Simulation summary

## ZrO2–crystalline NbTaC2 interface, with 2 O/nm² at the interface
r2SCAN with HSE06 band edges results
remark: a learned potential made the glass; doubtful
hole Schottky barrier: 3.218 eV

## HfSiO4–largely disordered PtTi interface, with 4.5 O/nm² at the interface
r2SCAN with HSE06 band edges results
remark: a learned potential made the glass; doubtful
hole Schottky barrier: 4.422 eV